According to DFT-r2SCAN, a neutral O vacancy in LaTa3O9 (P21/m) (site 2e at 0.08 0.25 0.99, O-rich) has a unrelaxed formation energy of 7.02 eV.
At the DFT-r2SCAN level, a neutral Ba monovacancy in Ba₂Mg₃AgGe₄ (P4̄m2) (Ba-rich) shows a unrelaxed formation energy of 4.12 eV and a change of net moment of 0.0 μB.
According to DFT-r2SCAN, a neutral Fe monovacancy in schreibersite (triiron phosphide) (site 8g at 0.01 0.14 0.25, Fe-rich) has a unrelaxed formation energy of 1.02 eV and a change of net moment of -2 μB.
At the DFT-r2SCAN level, a neutral F monovacancy in cubic aluminium trifluoride (F-rich) shows a unrelaxed formation energy of 7.30 eV and a change of net moment of 1 μB.
At the DFT-r2SCAN level, a neutral Ga monovacancy in ScFe₆Ga₆ (Immm) (site 4g at 0 0.33 0, Ga-rich) shows a unrelaxed formation energy of 2.26 eV and a change of net moment of 0.2 μB.
At the DFT-r2SCAN level, a neutral Pt monovacancy in Sc₈PtAu₂ (C2/m) (Pt-rich) shows a unrelaxed formation energy of 4.28 eV and a change of net moment of 1.9 μB.
According to DFT-r2SCAN, a neutral Cr vacancy in AgZnCr4Se8 (F-43m) (Cr-rich) has a unrelaxed formation energy of 4.39 eV and a change of net moment of -5.6 μB.
According to DFT-r2SCAN, a neutral Rh monovacancy in Nb₂Rh₄Zn₃ (C2/m) (site 4i at 0.34 0 0.11, Rh-rich) has a unrelaxed formation energy of 2.47 eV and a change of net moment of 0.0 μB.
At the DFT-r2SCAN level, a neutral O monovacancy in inverse spinel dizinc stannate (Imma) (site 8h at 0 0.02 0.23, O-rich) shows a unrelaxed formation energy of 4.60 eV and a change of net moment of 0.0 μB.
According to DFT-r2SCAN, a neutral P monovacancy in Zr₄NiP (P4/mcc) (P-rich) has a unrelaxed formation energy of 3.52 eV and a change of net moment of 0.0 μB.
According to DFT-r2SCAN, a neutral O monovacancy in BaTm₂O₄ (Pnma) (site 4c at 0.29 0.25 0.85, O-rich) has a unrelaxed formation energy of 7.28 eV and a change of net moment without 4f moments of 0.0 μB.
At the DFT-r2SCAN level, a neutral Cu monovacancy in Cu₂InBS₄ (I4̄) (site 2c at 0 0.5 0.25, Cu-rich) shows a unrelaxed formation energy of 0.71 eV.
According to DFT-r2SCAN, a neutral Sn vacancy in NbIrSn (F-43m) (Sn-rich) has a unrelaxed formation energy of 5.43 eV and a change of net moment of 2 μB.
At the r2SCAN+rVV10 level, a neutral Cl monovacancy in RbSn₂Cl₅ (I4/mcm) (site 16l at 0.17 0.67 0.37, Cl-rich) shows a unrelaxed formation energy of 3.51 eV and a change of net moment of 1 μB.
According to DFT-r2SCAN, a neutral Sr monovacancy in Sr₃Cu₂Cd₂As₄ (P3̄m1) (site 2c at 0 0 0.26, Sr-rich) has a unrelaxed formation energy of 3.39 eV and a change of net moment of 0.0 μB.
According to DFT-r2SCAN, a neutral Ba monovacancy in BaMgSi (P4/nmm) (Ba-rich) has a unrelaxed formation energy of 2.92 eV.
At the DFT-r2SCAN level, a neutral P monovacancy in indium orthophosphate (Pnma) (P-rich) shows a unrelaxed formation energy of 16.54 eV and a change of net moment of 1 μB.
At the DFT-r2SCAN level, a neutral Zn vacancy in L12 Pt3Zn (Pm-3m) (Zn-rich) shows a unrelaxed formation energy of 2.16 eV and a change of net moment of 0.0 μB.
At the DFT-r2SCAN level, a neutral Ca vacancy in CaAg11Zn (C2/m) (Ca-rich) shows a unrelaxed formation energy of 2.83 eV and a change of net moment of 0.0 μB.
At the DFT-r2SCAN level, a neutral Gd vacancy in Gd3AlC (Pm-3m) (Gd-rich) shows a unrelaxed formation energy of 4.52 eV and a change of net moment of 8.1 μB.
According to DFT-r2SCAN, a neutral Y monovacancy in YAl₂Ge₂ (P3̄m1) (Y-rich) has a unrelaxed formation energy of 2.29 eV.
According to r2SCAN+rVV10, a neutral Sn monovacancy in Cu₂SnTe₃ (Imm2) (Sn-rich) has a unrelaxed formation energy of 1.79 eV.
At the DFT-r2SCAN level, a neutral Zn vacancy in Zn3Ta2O8 (C2/c) (site 4e at 0 0.24 0.25, Zn-rich) shows a unrelaxed formation energy of 7.58 eV and a change of net moment of 2 μB.
According to DFT-r2SCAN, a neutral N monovacancy in delta-tantalum(III) nitride (Fm3̄m) (N-rich) (remark: Another defect let the crystal relax to a form that is 58 meV per atom lower, so the crystal is unstable at 0 K, and these numbers are for the undistorted form) has a unrelaxed formation energy of 1.27 eV and a change of net moment of 0.0 μB.
At the DFT-r2SCAN level, a neutral O monovacancy in zeta-diniobium pentoxide (site 8f at 0.11 0.45 0.97, O-rich) shows a unrelaxed formation energy of 6.09 eV.
At the DFT-r2SCAN level, a neutral Ta vacancy in CaTa2O6 (Pnma) (Ta-rich) shows a unrelaxed formation energy of 20.00 eV and a change of net moment of 1 μB.
According to DFT-r2SCAN, a neutral Ti monovacancy in Ti₉SnO₂₀ (C2/m) (site 4i at 0.4 0 0.4, Ti-rich) has a unrelaxed formation energy of 17.59 eV and a change of net moment of 2 μB.
According to DFT-r2SCAN, a neutral Ba monovacancy in BaAgP₃O₉ (P2₁2₁2₁) (Ba-rich) has a unrelaxed formation energy of 10.49 eV.
At the DFT-r2SCAN level, a neutral Y monovacancy in Y₆Zn₂₃ (Fm3̄m) (Y-rich) shows a unrelaxed formation energy of 3.08 eV.
According to r2SCAN+rVV10, a neutral P monovacancy in BaP₂ (P2₁/c) (site 4e at 0.32 0.63 0.97, P-rich) has a unrelaxed formation energy of 1.56 eV and a change of net moment of 1 μB.
According to DFT-r2SCAN, a neutral O monovacancy in Ca₂Hf₇O₁₆ (R3̄) (site 6c at 0 0 0.43, O-rich) has a unrelaxed formation energy of 6.51 eV and a change of net moment of 0.0 μB.
According to r2SCAN+rVV10, a neutral Se monovacancy in ordered Sb₂Se₂.₂₅S₀.₇₅ (P1̄) (site 2i at 0.02 0.31 0.79, Se-rich) has a unrelaxed formation energy of 2.28 eV and a change of net moment of 0.0 μB.